Simulation summary

Within r2SCAN+rVV10, La6Ge2SbTe3 (C2/m) is found to have a volume of 33 A^3/atom.

Within HSE, VGeS₄ (No. 109) is found to have a volume of 19 A^3/atom.